Computed values

* CsAuUTe3 [Cmcm]: PBE net moment 0.00 μB per formula unit
* RhCuH3 [P3m1]: r²SCAN net moment 0.00 μB per formula unit